Calculated properties

When KBeVSe3 (Cmcm) is calculated with r²SCAN, the energy above the convex hull is 16 meV/atom, the cohesive energy is 3.92 eV/atom and the calculated density is 4.11 g/cm^3.
We ran r2SCAN+rVV10 on MgSnBr₄ (P2/m, #10) and found that its energy above the convex hull is 47 meV/atom, its cohesive energy is 3.09 eV/atom, its calculated density is 4.24 g/cm^3 and its DFT+SOC formation energy is -1.216 eV/atom.